Calculated properties

| Compound | Space group | Case | measured | Functional | Remark | Result |
|---|---|---|---|---|---|---|
| alpha-manganese monotelluride | - | - | hole mass 0.35 m_e (hexagonal, single crystal, 2.5e+17 carriers per cm³, 100 K, p-type, from thermopower and resistivity) | r²SCAN+rVV10 | - | m*_DOS,e 3.64 m₀; m*_e along the lightest axis 0.59 m₀; effective electron mass m_n* in the direction of largest mass 2.64 m₀; splitting between the lowest and next conduction bands at the conduction band minimum 1.13 eV; hole density-of-states effective mass 0.63 m₀; minimum eigenvalue of the hole effective-mass tensor 0.21 m₀ |
| beryllium aluminium oxide | Fd-3m, #227 | - | BeAl2O4 (chrysoberyl, Pnma): formation enthalpy -2300.8 kJ/mol (298.15 K) | HSE06 | - | enthalpy of formation -3.0 eV per atom |
| thallium(I) orthoborate | P63/m, #176 | - | - | HSE06 | - | calculated E_g^dir 2.27 eV |
| PbNbS2 | P63/mmc, #194 | - | - | r²SCAN+rVV10 | - | solar absorption efficiency of a flat surface 52 %; plasmonic figure of merit −ε′/ε″ at 633 nm 0.00; optical reflectance for 633 nm light 38 %; luminous transmittance in daylight (10 nm film) 38 %; absolute reflectance anisotropy between polarizations at 633 nm 17 points; ω_p,mid/ω_p,max (principal values) 1 |
| diamond (carbon) | - | pressure: 6 GPa | C (diamond, Fd-3m): band gap 5.47 eV (undoped) | HSE06@PBE | - | calculated E_g 5.3 eV |
| RbSi4(SeH)3Se7 | P1, #1 | - | - | r²SCAN+rVV10 | - | pressure derivative of the average refractive index (dn/dP) 109.27 10⁻³ per GPa; maximum stress-optic coefficient 50.07 per TPa; highest AO figure of merit for longitudinal acoustic waves 195.4 10⁻¹⁵ s³/kg; largest Brillouin scattering figure of merit n⁷p²/ρv 1919.6 10⁻⁹ m² s/kg |
| YNbO4 | P2/c | gap: HSE06, wavelength: 589, thickness: 500 | - | r²SCAN with independent particles and HSE06's gap, where absorption reaches 1 per μm | by direct transitions alone, 0.44 eV above the indirect gap | absorption onset (α = 1 μm⁻¹) 5.42 eV |
| ScNbNi3Pt3 | P63/mmc | - | - | r²SCAN | - | theoretical density 13.23 g/cm3; cohesion energy 5.84 eV per atom; N(E_F) 0.28 per eV per atom |